Ba2ScGaTe5 [Cmc2_1] was studied in r²SCAN+rVV10 and r²SCAN (remark: signs depend on the cell's orientation), where its piezoelectric constant d15 equals 2.5 pC/N, its piezoelectric constant d24 equals -3.5 pC/N, its piezoelectric constant d31 equals 1.6 pC/N, its piezoelectric constant d32 equals 12.8 pC/N and its piezoelectric constant d33 equals -10.2 pC/N.
Within HSE06, a La(Zr)-Y(Hf) pair in HZO [Pc] (alloy with ordered site occupancy) (remark: the host may rearrange around La_Zr–Y_Hf(+2); the host may rearrange around La_Zr(+1); the host may rearrange around Y_Hf(+1)) is found to have a pair binding energy ((La(Zr)-Y(Hf))^2+ formed from La(Zr)^+ + Y(Hf)^+, energy cost of separating the pair) of 0.84 eV.